Simulation summary

the Ti2AlN (0001)/bcc W (111) interface was studied in r²SCAN+rVV10, where its ideal work of separation (W_sep) equals 4.61 J/m², its shortest distance across the interface equals 2.48 angstrom and its CPD equals 0.623 eV. Within r2SCAN meta-GGA, Ba3Ho2Cu2PtO10 in C2/m, No. 12 (at 600 K) is found to have a frequency at which the normalised accumulated lattice thermal conductivity for 100 nm crystallites reaches 50% of 56 1/cm and a frequency at which the normalised accumulated lattice thermal conductivity for 100 nm crystallites reaches 90% of 296 1/cm. orthorhombic GeS was studied in r²SCAN and r²SCAN+rVV10, where its largest ωLO among the polar modes equals 336 1/cm. K4Al3Si3O12Cl in P-43n was studied in r2SCAN meta-GGA, where its n equals 1.484.